| formula | symmetry | theory | remark | longitudinal acoustic velocity [km s⁻¹] | transverse acoustic velocity [km s⁻¹] | average sound speed v_avg [km s⁻¹] | Debye temperature [K] | κ_min [W/(m K)] |
|---|---|---|---|---|---|---|---|---|
| Nb₄AuC₃ | P6₃/mmc | r2SCAN | metallic, and in good metals electrons carry most of the heat | 6.17 | 3.09 | 3.46 | 437 | 1.2 |
| Y₄Cu₂AuSb₈ | I4̄2m | r2SCAN | metallic, and in good metals electrons carry most of the heat | 3.84 | 1.93 | 2.16 | 222 | 0.51 |